DFT results

When MnWO4(SeO3) (P-3) is calculated with r²SCAN+U+rVV10 (remark: the magnetic order is undecided), the magnetic moment is 0.3 μB/atom.
When BaVSi2O7 (Cmcm) is calculated with r²SCAN+U, the elastic constant (C11) is 235 GPa, the elastic constant (C12) is 49.1 GPa, the elastic constant (C13) is 74.6 GPa, the elastic constant (C22) is 127 GPa, the elastic constant (C23) is 43.1 GPa and the elastic constant (C33) is 271 GPa.